Within r2SCAN+SOC, tetragonal AgCuAl₄ (P4/mmm, no. 123) is found to have a volume of the unit cell (Z = 1) of 102.4 Å³ and a volume per atom of 17.07 Å³. Within MS-B86bl, cubic NbMn₄In (F4̄3m, no. 216) (remark: doubtful) is found to have a unit cell volume (24 atoms) of 321.1 Å³. Within PET-OMat-S (machine-learned potential), tetragonal ordered NiS₀.₅Se₀.₅ (I4̄m2, no. 119) is found to have a unit cell volume (32 atoms) of 554.5 Å³ and a volume per atom of 17.33 Å³. Within BEEF-vdW, zinc-blende AlN is found to have a volume of the unit cell of 85.38 Å³, a number of formula units Z of 4 and a volume per atom of 10.67 Å³. tetragonal BaMgAu₂Al (I4̄m2, no. 119) was studied in r²SCAN, where its volume of the conventional unit cell equals 241.1 Å³ and its number of formula units Z equals 2. Within r²SCAN, ZnAs2 (I4122) is found to have a unit cell volume of 257.4 Å³, a number of formula units Z of 4 and a volume per atom of 21.45 Å³. Ba3BeN2O (P4/mmm) was studied in LAK, where its cell volume V (Z = 1) equals 149.1 Å³. Within r²SCAN, hexagonal Pr₃Ga₃Ge₂O₁₀S₃ (P6̄2c, no. 190) is found to have a volume of the unit cell of 655.2 Å³ and a number of atoms in the cell of 42. SrRh2Si2 (I4/mmm) was studied in PBEsol, where its unit cell volume (Z = 2) equals 173.9 Å³. Within vdW-DF3-opt2, BaOsSi (P4/nmm) is found to have a conventional cell volume of 151.4 Å³, a number of formula units Z of 2 and a volume per atom of 25.23 Å³. Within SOGGA, Pd3WSe5 (R3) is found to have a cell volume V (hexagonal axes) of 485.0 Å³, a number of atoms in the cell of 27 and a volume per atom of 17.96 Å³. Within r2SCAN+rVV10, rhombohedral CoBTe₃ (R3̄, no. 148) is found to have a volume of the unit cell (hexagonal axes) of 625.5 Å³ and a number of formula units Z of 6. orthorhombic CrCo₂ (Cmcm, no. 63) was studied in r²SCAN, where its unit-cell volume (Z = 4) equals 132.8 Å³. L12 PdAu₃ (Pm3̄m, no. 221) was studied in r²SCAN, where its cell volume (Z = 1) equals 67.28 Å³. Within rigid-ion Morse (force field), rhombohedral BaSiO₃ (R3̄m, no. 166) is found to have a unit cell volume (hexagonal axes) of 554.3 Å³ and a number of atoms in the cell of 45. Within r²SCAN, monoclinic ZnHfMoO₆ (P2/c, no. 13) is found to have a cell volume V (72 atoms) of 820.8 Å³.